{"formula": "antimony pentafluoride", "sg": "I4/m", "xc": "optB88-vdW", "unit cell volume (12 atoms) [Å³]": 166.4}
{"formula": "Ca2GaSn", "sg": "Amm2", "xc": "DFT (PBEsol)", "unit cell volume [Å³]": 220.4, "number of formula units Z": 2, "volume per atom [Å³]": 27.55}
{"formula": "Zr3Te", "sg": "Pm-3m", "xc": "r2SCAN+SOC", "unit cell volume (4 atoms) [Å³]": 87.55}
{"formula": "BeZn3S4", "sg": "R3m", "xc": "DFT (r2SCAN)", "unit cell volume (hexagonal axes) [Å³]": 439.2, "number of atoms in the cell": 24}
{"formula": "magnesium aluminum oxide spinel", "sg": "Fd-3m", "xc": "rSCAN", "unit cell volume (Z = 8) [Å³]": 524.3}
{"formula": "Ba3SrSeTe3", "sg": "Amm2", "xc": "PET-OMAD-S (machine-learned potential)", "unit cell volume [Å³]": 620.9, "number of formula units Z": 2, "volume per atom [Å³]": 38.81}
{"formula": "SrPd", "sg": "Cmcm", "xc": "PET-OMat-S (machine-learned potential)", "unit cell volume [Å³]": 222.8, "number of formula units Z": 4}
{"formula": "Hf3Fe4Sn", "sg": "R-3m", "xc": "DFT (r2SCAN)", "unit cell volume (hexagonal axes) [Å³]": 359.3, "number of formula units Z": 3}
{"formula": "Cd5STe4", "sg": "Imm2", "xc": "PET-OMAD-S (machine-learned potential)", "unit cell volume [Å³]": 641.9, "number of atoms in the cell": 20}
{"formula": "Cd5SSe3Te", "sg": "Imm2", "xc": "DFT (PBE)", "unit cell volume [Å³]": 603.4, "number of formula units Z": 2}
{"formula": "LuInGa2N4", "sg": "P3m1", "xc": "WC", "unit cell volume (Z = 1) [Å³]": 110.7}
{"formula": "CaThGeTe", "sg": "P4/mmm", "xc": "r2SCAN+rVV10", "unit cell volume (4 atoms) [Å³]": 118.7}
{"formula": "LaCuZnGe2", "sg": "I-4m2", "xc": "vdW-DF-C09", "unit cell volume (Z = 2) [Å³]": 184.7}
{"formula": "Mg2ZnO3", "sg": "P63mc", "xc": "MACE-MPA-0 (machine-learned potential)", "unit cell volume [Å³]": 146.6, "number of formula units Z": 2}
{"formula": "MgPd2Zn3", "sg": "P6/mmm", "xc": "r2SCAN+SOC", "unit cell volume [Å³]": 95.80, "number of formula units Z": 1}
{"formula": "Ca2Al3Ga5", "sg": "C222", "xc": "r2SCAN+SOC", "unit cell volume [Å³]": 395.4, "number of atoms in the cell": 20, "volume per atom [Å³]": 19.77}
{"formula": "Tl2Rh2O7", "sg": "Fd-3m", "xc": "DFT (r2SCAN)", "unit cell volume [Å³]": 1046, "number of formula units Z": 8}
{"formula": "Cd3Zn3(BO3)4", "sg": "R3", "xc": "DFT (r2SCAN)", "unit cell volume (hexagonal axes) [Å³]": 756.4, "number of formula units Z": 3, "volume per atom [Å³]": 11.46}
{"formula": "Y3NiAl3Ge2", "sg": "P-62m", "xc": "DFT (r2SCAN)", "unit cell volume [Å³]": 173.4, "number of formula units Z": 1, "volume per atom [Å³]": 19.27}
{"formula": "Mn5V4O12", "sg": "C2/c", "xc": "r2SCAN+U", "unit cell volume [Å³]": 947.5, "number of formula units Z": 4}
{"formula": "LiHf(CO3)(PO4)", "sg": "Pmn21", "xc": "DFT (r2SCAN)", "unit cell volume (Z = 2) [Å³]": 364.3}
{"formula": "kyawthuite (bismuth antimonate)", "xc": "DFT (PBE)", "unit cell volume (Z = 4) [Å³]": 332.6}
{"formula": "yttrium scandate", "sg": "R-3", "xc": "hybrid DFT (HSE06)", "unit cell volume (hexagonal axes) [Å³]": 389.4, "number of formula units Z": 6, "volume per atom [Å³]": 12.98}
{"formula": "CaMg3Bi2N6", "sg": "P1", "xc": "vdW-DF3-opt1", "unit cell volume [Å³]": 184.1, "number of atoms in the cell": 12}